DFT results

We ran r²SCAN on MoNiP2 (space group P63/mmc) and found that its unit-cell volume (Z = 2) is 109.8 Å³.